| crystal | space group | system | theory | remark | mean electron mass [m_e] |
|---|---|---|---|---|---|
| Cd5SeTe4 | #44 | - | DFT (PBEsol) | - | 0.05 |
| Ca12Al14O33 | I-4 | - | r2SCAN meta-GGA | - | 0.55 |
| Ba2GaAlTe5 | Cmc21 | - | r²SCAN+rVV10 | - | 0.33 |
| C18H17BrN2O2 | #4 | - | r²SCAN+rVV10 | - | 8.40 |
| Cs4Si2As3P | #8 | - | HSE06 hybrid DFT | - | 0.54 |
| SrBiFeTiO6 | #146 | - | r²SCAN+U | - | 7.60 |
| C12H12N2S2 | P-1 | at 3 GPa | r²SCAN+D3(BJ) | - | 1.04 |
| Na3TaSe4 | I-42m | - | r²SCAN+D3(BJ)-ATM | - | 1.07 |
| Rb3K2AgO2Te | #115 | - | HSE06 hybrid DFT | - | 0.56 |
| C6H3N3O9 | #4 | - | r²SCAN+rVV10 | - | 9.00 |
| Mg3ZnSe4 | #166 | - | HSE06 hybrid DFT | - | 0.26 |
| Na2CeUTe4 | P2/m | - | r²SCAN+rVV10 | - | 3.50 |
| Li2Sr4Al2Ta2ON8 | #14 | - | r2SCAN meta-GGA | - | 0.50 |
| MgZn3TeS2Se | #38 | - | r2SCAN meta-GGA | - | 0.17 |
| C36H34N2 | #2 | - | r²SCAN+rVV10 | - | 17.00 |
| MgTiNi2Sb2 | I-42d | - | r2SCAN meta-GGA | - | 1.10 |
| W2Mo2Se3Te5 | Cm | at 4 GPa | rev-vdW-DF2 | doubtful | 0.44 |
| stannite CuMn2InSe4 | - | - | DFT (PBEsol) | - | 0.26 |
| Tl2NbOCl5 | #107 | - | r²SCAN+rVV10 | - | 1.50 |
| Au4Ga4TeSe7 | #6 | - | r2SCAN meta-GGA | - | 0.46 |
| GaAl4As2Sb3 | I-4m2 | - | r2SCAN meta-GGA | doubtful | 0.25 |
| Li3Tb3ZrS8 | #166 | - | r2SCAN meta-GGA | - | 0.64 |
| FeAlO3 | #148 | - | r²SCAN+U | - | 5.00 |
| Rb2Li14Pd3O14 | #71 | - | r2SCAN meta-GGA | - | 8.10 |